Simulation summary

| compound | symmetry | method | result |
|---|---|---|---|
| FeCuC | R-3m | r2SCAN meta-GGA | unit-cell volume (hexagonal axes) 218.0 Å³; number of atoms in the cell 18 |
| RbKNiP₂ | No. 63 | r2SCAN meta-GGA | volume of the unit cell (20 atoms) 503.4 Å³ |
| K₂PdSb₂ | No. 63 | r2SCAN+rVV10 | volume of the conventional unit cell (20 atoms) 640.0 Å³; volume per atom 32.00 Å³ |
| BaHI | No. 129 | r2SCAN+rVV10 | unit-cell volume (Z = 2) 170.8 Å³ |
| Be3Mn5Co4O16 | C2 | PBE+U | cell volume 529.2 Å³; number of atoms in the cell 56 |
| V₄Zn₅ | No. 139 | r2SCAN meta-GGA | cell volume (18 atoms) 247.7 Å³ |
| LaCrB₄ | No. 65 | r2SCAN meta-GGA | unit-cell volume (Z = 4) 263.1 Å³ |
| Ga2Se3 | C222 | HSE06 hybrid DFT | unit cell volume 498.8 Å³; number of atoms in the cell 20; volume per atom 24.94 Å³ |